Computed values

## CuAg₂GeSe₄ (I4̄)
r²SCAN results
400–700 nm absorption cross section per volume of a sphere in water in the small-particle limit: 9.5 μm²/μm³
700–1350 nm absorption cross section per volume of a sphere in water in the small-particle limit: 13 μm²/μm³

## Zn₂CdCaTe₄ (R3m)
r2SCAN-L results
m_h* (harmonic average over directions): 0.457 m_0

## body-centered cubic V(100) grown on orthorhombic InBr(010), lattice match 2
r2SCAN+rVV10 results
remark: this method failed a lab check: work of separation
separation work: 1.62 J/m²

## B1 MgO(100) grown on cubic Mg₂Ge(110)
r2SCAN+rVV10 results
separation work: 0.505 J/m²
smallest cross-interface atomic separation: 2.08 angstrom
interface dipole potential step ΔV: -1.34 eV

## copper gallium ditelluride (Pm)
r2SCAN+D3(BJ) results
shortest Ga–neighbor distance in the first coordination shell: 2.627 angstrom
longest Ga–neighbour distance in the first coordination sphere: 2.710 angstrom

## InRu₂Y₅ (I4/mcm)
r²SCAN results
rigidity modulus: 23.8 GPa
Young's modulus (Y): 63.1 GPa
Poisson coefficient: 0.33
density ρ: 6.19 g/cm3
K: 57.8 GPa
universal anisotropy factor A_U: 0.64

## Mg₂SrGe (P4/nmm)
r²SCAN results
per-atom electron population of the occupied Ge(4s) states: 1.7
occupied Ge 4s band center relative to the Fermi level: -8.51 eV
per-atom electron population of the occupied Ge(4p) states: 4.5
occupied Ge 4p band center relative to the Fermi level: -2.26 eV

## Ga₃CuSc₂ (Pmm2)
r²SCAN results
rigidity modulus: 66 GPa
Young's modulus (Y): 160 GPa

## Co₀.₅₀₈Ir₀.₄₉₂ (Fm3̄m), chemically disordered alloy
r²SCAN results
alloy mixing energy E_mix: 64.4 meV atom⁻¹
mixing enthalpy interaction parameter: 0.257 eV per shared site
total spin moment per atom: 1.12 μ_B/atom
density ρ: 16.25 g/cm3
volume in excess of the Vegard's law prediction: 2.5 %

## Tl3TaS4 (I-43m), on the r2SCAN+rVV10 structure
B3LYP results
calculated band gap: 3.65 eV
measured: band gap 2.6 eV

## barium chlorate (Fdd2)
r²SCAN results
average on-site force constant of Ba: 88 N/m
average on-site force constant of Cl: 801 N/m
average on-site force constant of O: 272 N/m

## Ga₁₆Co₃Dy₄ (P4/mmm)
r²SCAN results
CIE 1976 lightness: 80
color coordinate a*: 0.00
b* coordinate in CIELAB colour space: 0.00
chroma (C*_ab): 0.00

## PbSe₃ (P2₁/m)
r2SCAN+rVV10 results
rigidity modulus: 11 GPa
Young's modulus (Y): 29 GPa

## C18H12ClN5 (P-1)
HSE06 results
calculated band gap: 4.04 eV

## Zn₃MgSc (Cmcm)
r²SCAN results
λ_dip (reflectance): 530 nm
dip reflectivity R_dip: 56 %

## MnLaB₄ (Cmmm)
r²SCAN results
incompressibility: 153 GPa

## SnPd₆Ba₂Sb (C2/m)
HSE06 results
density of states within about 0.4 eV of the Fermi energy: 0.343 states/eV per atom

## GeSe₂O₆ (P2₁/c), +1% (100) biaxial strain
HSE06+BSE results
binding energy of the first direct exciton: 0.836 eV
lowest bright exciton energy: 5.028 eV
refractive index at 589 nm including excitonic effects: 1.952

## Zn₂Ti₃ZrN₂ (Pm)
PBEsol results
density of states within about 0.4 eV of the Fermi energy: 0.554 states/eV per atom
polycrystalline shear modulus in the Voigt-Reuss-Hill approximation: 70.15 GPa
Hill-averaged Young's modulus: 181.0 GPa
maximum phonon frequency at Γ (simulation cell): 611.4 cm-1
mixing energy relative to Ti₂ZnN and Zr₂ZnN in the R3̄m structure: 21.09 meV atom⁻¹
Poisson's ratio (Voigt–Reuss–Hill average): 0.290

## ZrHf₂SeTe₅ (P3m1), 6 GPa
rVV10 results
softest optical mode frequency at q = 0 (negative if unstable): 29.95 cm-1

## W₂RbO₆ (R3m)
r2SCAN+DMFT at 600 K, paramagnetic, with an assumed rate for phonons results
ρ(T = 600 K) calculated within DMFT: 649 μΩ cm
S (DMFT, 600 K): -89.4 μV/K

## Ga₅RuMn₄ (P4/m), (310) surface plane
r²SCAN results
E_surf: 1.35 J/m²

## In₄PtLa (Cmcm)
r²SCAN results
heat of formation: -0.70 eV/atom

## RbLiFe2Cl8 (C2/m)
r2SCAN+U+rVV10 results
antiferromagnetic ordering temperature: 5.6 K
mean-field estimate of the ordering temperature: 13 K
paramagnetic Curie temperature θ_p: -11 K